{"formula": "CaAgZnSi2", "sg": "C2", "xc": "SCAN+rVV10", "remark": "doubtful: it includes the strain energy of another functional's geometry", "formation energy [eV per atom]": -0.33}
{"formula": "Mg-Au-Tl compound Mg4AuTl", "sg": "I422, #97", "xc": "PET-OMat-S (machine-learned potential)", "lowest optical phonon at the zone centre (negative if imaginary) [cm⁻¹]": 50.36}
{"formula": "Sc-Rh-Cu-Au compound ScRhCuAu", "sg": "Pmmm, #47", "xc": "r²SCAN", "calculated band gap [eV]": 0.00}
{"formula": "KMnSbI6", "sg": "P312", "xc": "r2SCAN+U+rVV10", "field gradient Vzz (K) [×10²¹ V/m²]": -0.36, "field gradient's asymmetry (K)": 0.00, "quadrupole coupling size (K) [MHz]": 0.521, "highest NQR line (K) [MHz]": 0.261, "field gradient Vzz (Mn) [×10²¹ V/m²]": -0.20, "field gradient's asymmetry (Mn)": 0.00}
{"formula": "VPd3", "sg": "Pm-3m", "case": "+2.25% uniaxial strain along [111]", "xc": "r²SCAN", "remark": "not the ground state", "lowest optical phonon at the zone centre (negative if imaginary) [cm⁻¹]": 121.2}
{"formula": "copper palladium plutonium oxide CuPdPuO6", "sg": "P-1, #2", "xc": "r2SCAN+U", "energy above hull [meV/atom]": 108, "density [g/cm³]": 7.91, "formation energy with spin-orbit coupling [eV/atom]": -1.540}
{"formula": "barium magnesium nickel fluoride BaMgNiF7", "sg": "P21/c, #14", "xc": "r2SCAN+U shifted to the HSE06 gap", "onset of direct absorption at 1 per μm [eV]": 3.19, "calculated onset above band gap [eV]": 0.08, "onset of direct absorption at 10 per μm [eV]": 4.96, "direct absorption at 589 nm [per μm]": 0.00, "efficiency of an ideal solar cell 0.5 μm thick by direct absorption [%]": 2.4}
{"formula": "Mo-Fe-Cu compound MoFe4Cu", "sg": "F-43m, #216", "xc": "r²SCAN", "colour CIELAB (L*)": 80, "colour CIELAB (a*)": 1, "colour CIELAB (b*)": -1, "colour CIELAB (C*)": 2}
{"formula": "Sr-Mg-In-Al compound SrMgInAl2", "sg": "Imm2, #44", "xc": "LDA", "density of states within about 0.2 eV of the Fermi level [states/eV per atom]": 0.264}
{"formula": "barium aluminum selenide BaAl2Se4", "sg": "P4/nbm, #125", "xc": "r2SCAN+rVV10", "electrons per atom (filled shells, Ba 5p)": 6.0, "band centre from the valence band top (filled shells, Ba 5p) [eV]": -11.98, "electrons per atom (filled shells, Al 3p)": 1.7, "electrons per atom (filled shells, Se 4p)": 4.8, "band centre from the valence band top (filled shells, Se 4p) [eV]": -1.56}
{"formula": "ordered W0.5Mo0.5S0.5Se1.5", "sg": "Pmn21, #31", "xc": "rVV10", "remark": "without LO-TO splitting", "highest zone-center phonon frequency [cm⁻¹]": 378}
{"formula": "radium molybdenum fluoride Ra2MoF8", "sg": "C2/m, #12", "xc": "r2SCAN+U shifted to the HSE06 gap", "calculated onset above band gap [eV]": 3.27, "onset of direct absorption at 10 per μm [eV]": 5.64, "direct absorption at 589 nm [per μm]": 0.00, "efficiency of an ideal solar cell 0.5 μm thick by direct absorption [%]": 0.2}